Simulation summary

r²SCAN+rVV10 gives monoclinic Cu2 Ga2 Se1 Te3(110) surface in C2, No. 5 (terminated by Se over Ga and, on the other side, terminated by Cu over Te and Cu) a mean surface excess energy per unit area of 0.57 J/m^2 and a directionally averaged mean tensile surface stress f of 0.1 N/m.